Computed values

compound, space group, method, remark, result
diiron silicide, P-3m1, DFT (PBEsol), -, N(E) within ~0.4 eV of EF 0.674 states/eV per atom; spin polarization ratio near the Fermi energy 22.90 %; largest on-site spin moment 2.551 μB
LaPdAg, Pmma, DFT (r2SCAN), -, Vzz at the La nucleus 3.99 ×10²¹ V/m²; EFG asymmetry (La) 0.86; La NQCC (absolute value) 19.9 MHz; maximum lanthanum nuclear quadrupole resonance (NQR) frequency 3.93 MHz; Vzz at the Pd nucleus 10.5 ×10²¹ V/m²; EFG asymmetry (Pd) 0.24
Zr2Ti2Ru, R-3m, DFT (PBEsol), -, cell volume per atom 17.9 Å3/atom
K2CaI2Cl2, I4/mmm, r²SCAN+rVV10, -, E_above_hull 19 meV per atom; E_coh 3.52 eV atom⁻¹; D_calc 2.95 g cm⁻³; ΔHf (incl. SOC) -2.144 eV atom⁻¹
NiSnTeO6, P-31c, r²SCAN+U, without LO-TO splitting, highest optical phonon frequency at Γ 762 cm^-1
Al4N2PAs, Pmm2, DFT (PBEsol), -, calculated energy band gap 0.00 eV
Sc3Zr3IrTe2, P-62m, DFT (r2SCAN), -, NN Zr–Ir separation 2.68 Å; NN Zr–Te separation 3.03 Å; NN Sc–Te separation 3.04 Å
SrGa2UBr8, P2/m, r²SCAN+U, -, effective mass of electrons normal to the (100) plane 12 mₑ
RbSmS4, P4/nbm, r²SCAN+rVV10 shifted to the HSE06 gap, -, long-wavelength index of refraction 2.32; electronic part of the relative permittivity (εel) 5.37; n at 589 nm 2.44; zero-frequency electronic birefringence Δn(0) 0.308; birefringence at 589 nm 0.363; optical absorption edge at 1 μm⁻¹ (direct transitions only) 3.19 eV
NaAlSe2, C2, DFT (r2SCAN), -, minimum optical phonon frequency ω_min at the Γ point (imaginary modes negative) 51.71 cm^-1; mean clamped-ion dielectric constant 2.830; mean long-wavelength refractive index 1.682
Pb7Se6Te, R3m, DFT (r2SCAN), -, D_calc 6.219 g cm⁻³; mean nearest-neighbour distance 2.872 Å; lattice parameter a 4.217 Å; cell length c 106.7 Å; average Pb-site bond length (4 nearest neighbors) 3.044 Å
SrCaCuO3, C2/m, DFT (r2SCAN), -, phonon free energy at 50 K 52 meV per atom; phonon free energy at 100 K 51 meV per atom; phonon free energy at 200 K 41 meV per atom; phonon free energy at 298 K 22 meV per atom; phonon free energy at 600 K -76 meV per atom; phonon free energy at 1000 K -262 meV per atom